bcc Li
functional: rev-vdW-DF2
remark: from a calculation that gave no moduli
stiffness matrix element C44: 10.8 GPa
stiffness matrix element C66: 10.8 GPa
expt.: C44 = 8.78 GPa (bcc, single crystal, 298 K)

orthorhombic Li3Sr2NbN4 [Pnnm]
functional: DFT (r2SCAN)
average longitudinal optical (LO) phonon energy: 49 meV

Hf6CuP2 [P-62m]
functional: DFT (r2SCAN)
principal EFG component Vzz at the Cu site: 0.43 ×10²¹ V/m²
Cu-site field-gradient asymmetry parameter: 0.00
size of the Cu NMR quadrupolar coupling CQ: 2.30 MHz
highest ν_NQR(Cu): 1.15 MHz
principal EFG component Vzz at the P site: 0.02 ×10²¹ V/m²

Pd3CuZn5 [P-31m], (0001) surface
functional: DFT (r2SCAN)
γ_surf: 1.30 J/m²